Calculations on ZnTi₂Te₄ [C2/m] with HSEsol+SOC yield a conventional cell volume (Z = 2) of 331.1 Å³ and a volume per atom of 23.65 Å³.
With DFT (LDA), we obtain for CaMgSi₃ [Pmn2₁] a conventional cell volume of 216.8 Å³ and a number of formula units Z of 2.